Simulation summary

Task: estimate the DFT (r2SCAN) result for the (11-20) facet of rhombohedral InZnAsSe (R3m, rhombohedral) (remark: on (11−20), next to As and In).
Answer: dissociation barrier of adsorbed H2 (r2SCAN) 1.00 eV, r2SCAN activation energy for H2 dissociation from the gas phase 0.948 eV, r2SCAN dissociative adsorption energy of H2 (adjacent fragments) 0.02 eV and r²SCAN transition state energy for dissociative chemisorption of H2 0.95 eV